{"formula": "Sr10Mg2Fe3Mo5O30", "sg": "P-1", "xc": "r²SCAN+U", "formation energy from the elements [eV per atom]": -2.68}